First-principles data

According to r²SCAN + spin-orbit coupling, KCsTe5 (#8) has a SOC-induced valence-band spin splitting of 0.00 meV, a k-linear spin-splitting coefficient of the valence band of 0.12 eV Å and a spin-orbit-induced spin splitting in the conduction band of 32 meV.
According to r²SCAN + spin-orbit coupling, Ag2BaSiSe2S2 (#5) has a SOC-induced valence-band spin splitting of 0.00 meV, a spin-orbit-induced spin splitting in the conduction band of 0.00 meV and a CB spin-splitting coefficient α of 0.06 eV Å.
At the r²SCAN + spin-orbit coupling level, Pb2Rb2Si2O7 (#164) shows a SOC-induced valence-band spin splitting of 0.00 meV, a k-linear spin-splitting coefficient of the valence band of 0.00 eV Å, a spin-orbit-induced spin splitting in the conduction band of 0.00 meV and a CB spin-splitting coefficient α of 0.00 eV Å.
According to r²SCAN + spin-orbit coupling, C10H12N2O6S2 (#14) has a SOC-induced valence-band spin splitting of 0.00 meV, a k-linear spin-splitting coefficient of the valence band of 0.00 eV Å, a spin-orbit-induced spin splitting in the conduction band of 0.00 meV and a CB spin-splitting coefficient α of 0.00 eV Å.
According to r²SCAN + spin-orbit coupling, SbPF6 (Pm) has a SOC-induced valence-band spin splitting of 4 meV and a spin-orbit-induced spin splitting in the conduction band of 150 meV.
According to r²SCAN + spin-orbit coupling, tetragonal rubidium hexabromotellurate has a SOC-induced valence-band spin splitting of 0.00 meV, a k-linear spin-splitting coefficient of the valence band of 0.00 eV Å, a spin-orbit-induced spin splitting in the conduction band of 0.00 meV and a CB spin-splitting coefficient α of 0.00 eV Å.
At the r²SCAN + spin-orbit coupling level, Tl2TiCl5F (I4mm) shows a SOC-induced valence-band spin splitting of 0.00 meV and a spin-orbit-induced spin splitting in the conduction band of 0.00 meV.
According to r²SCAN + spin-orbit coupling, BiAgBa2 (#225) has a SOC-induced valence-band spin splitting of 0.00 meV, a k-linear spin-splitting coefficient of the valence band of 0.00 eV Å, a spin-orbit-induced spin splitting in the conduction band of 0.00 meV and a CB spin-splitting coefficient α of 0.00 eV Å.
At the r²SCAN + spin-orbit coupling level, KGeNbO5 (C2/c) shows a SOC-induced valence-band spin splitting of 0.00 meV, a k-linear spin-splitting coefficient of the valence band of 0.00 eV Å, a spin-orbit-induced spin splitting in the conduction band of 0.00 meV and a CB spin-splitting coefficient α of 0.00 eV Å.
According to r²SCAN + spin-orbit coupling, PdTeBr2 (#2) has a SOC-induced valence-band spin splitting of 0.00 meV, a k-linear spin-splitting coefficient of the valence band of 0.00 eV Å, a spin-orbit-induced spin splitting in the conduction band of 0.00 meV and a CB spin-splitting coefficient α of 0.00 eV Å.
At the r²SCAN + spin-orbit coupling level, SrYAgTe2Se (Cmcm) shows a SOC-induced valence-band spin splitting of 0.00 meV, a k-linear spin-splitting coefficient of the valence band of 0.00 eV Å, a spin-orbit-induced spin splitting in the conduction band of 0.00 meV and a CB spin-splitting coefficient α of 0.00 eV Å.
According to r²SCAN + spin-orbit coupling, Sr2SiSe2S2 (#11) has a SOC-induced valence-band spin splitting of 0.00 meV, a k-linear spin-splitting coefficient of the valence band of 0.00 eV Å, a spin-orbit-induced spin splitting in the conduction band of 0.00 meV and a CB spin-splitting coefficient α of 0.00 eV Å.